r2SCAN with spin-orbit coupling run on hexagonal Sr₃Sb₂O₃ (P6₃) finished: valley splitting of the valence edge in r2SCAN = 180 meV
r2SCAN with spin-orbit coupling run on Sn2SeS (Pmn21) finished: valley splitting of the valence edge in r2SCAN = 0.000 meV